We ran r²SCAN on W2RhPt [Cmmm] and found that its bare conduction-electron plasma energy E_p is 6.32 eV, its unscreened plasma energy (minimum over polarisation directions) is 5.48 eV, its first (lowest) plasmon energy is 14.38 eV, its opaque-surface solar absorptance α_sol is 36 %, its T_lum (film thickness 10 nm) is 12 % and its spectral width of the indefinite-permittivity range is 0.00 eV.

When Pt4Ge3Si [Pm] is calculated with r²SCAN, the bare conduction-electron plasma energy E_p is 4.46 eV, the unscreened plasma energy (minimum over polarisation directions) is 4.20 eV, the first (lowest) plasmon energy is 19.01 eV, the opaque-surface solar absorptance α_sol is 47 %, the T_lum (film thickness 10 nm) is 23 % and the spectral width of the indefinite-permittivity range is 0.00 eV.

We ran r²SCAN on Nb4GaC2N [P-6m2] and found that its bare conduction-electron plasma energy E_p is 4.70 eV, its unscreened plasma energy (minimum over polarisation directions) is 3.14 eV, its first (lowest) plasmon energy is 19.38 eV, its opaque-surface solar absorptance α_sol is 44 %, its T_lum (film thickness 10 nm) is 22 % and its spectral width of the indefinite-permittivity range is 0.00 eV.

When Y2Pd3Ge2 [C2/m] is calculated with r²SCAN, the bare conduction-electron plasma energy E_p is 3.52 eV, the unscreened plasma energy (minimum over polarisation directions) is 2.28 eV, the first (lowest) plasmon energy is 14.86 eV, the plasmonic quality factor −ε_1/ε_2 at 633 nm is 0.06, the opaque-surface solar absorptance α_sol is 46 % and the T_lum (film thickness 10 nm) is 30 %.

When Sr2Pd6GaGe [C2/m] is calculated with r²SCAN, the bare conduction-electron plasma energy E_p is 3.47 eV, the unscreened plasma energy (minimum over polarisation directions) is 3.17 eV, the first (lowest) plasmon energy is 9.63 eV, the opaque-surface solar absorptance α_sol is 45 %, the T_lum (film thickness 10 nm) is 27 % and the spectral width of the indefinite-permittivity range is 0.00 eV.

When Pd8ZnP2 [C2/m] is calculated with r²SCAN, the bare conduction-electron plasma energy E_p is 4.03 eV, the unscreened plasma energy (minimum over polarisation directions) is 3.63 eV, the first (lowest) plasmon energy is 15.63 eV, the plasmonic quality factor −ε_1/ε_2 at 633 nm is 0.23, the opaque-surface solar absorptance α_sol is 39 % and the T_lum (film thickness 10 nm) is 27 %.

When LaMg4 [I4/m] is calculated with r²SCAN, the bare conduction-electron plasma energy E_p is 3.11 eV, the unscreened plasma energy (minimum over polarisation directions) is 2.96 eV, the first (lowest) plasmon energy is 10.71 eV, the plasmonic quality factor −ε_1/ε_2 at 633 nm is 0.55, the opaque-surface solar absorptance α_sol is 32 % and the T_lum (film thickness 10 nm) is 22 %.

When Zr2TiPdN [P4/mmm] is calculated with r²SCAN, the bare conduction-electron plasma energy E_p is 4.00 eV, the unscreened plasma energy (minimum over polarisation directions) is 3.95 eV, the first (lowest) plasmon energy is 13.36 eV, the opaque-surface solar absorptance α_sol is 46 %, the T_lum (film thickness 10 nm) is 27 % and the spectral width of the indefinite-permittivity range is 0.00 eV.